Calculated properties

- rhombohedral Mg2Zn3STe4 (R3m, no. 160), (11-20)-plane biaxial strain: +1.5%, cell clamped out of plane: PBEsol (remark: doubtful) static relative permittivity 10
- rhombohedral ordered GaP0.75As0.25 (R3m, no. 160): r2SCAN static relative permittivity 12